Calculated properties

crystal & space group & theory & result \\
\hline
Ti-Cu-Zn-Ga compound TiCu$_4$ZnGa$_2$ & P4/mmm, tetragonal & r2SCAN & field gradient Vzz (Ti) 1.11 ×10²¹ V/m²; field gradient's asymmetry (Ti) 0.00; quadrupole coupling size (Ti) 6.61 MHz; highest NQR line (Ti) 1.42 MHz; field gradient Vzz (Cu) -1.01 ×10²¹ V/m²; field gradient's asymmetry (Cu) 0.36 \\
Zr-Au compound Zr$_3$Au$_4$ & I4/mmm, tetragonal & r2SCAN & permittivity at 633 nm (ε1) 11; permittivity at 633 nm (ε2) 21 \\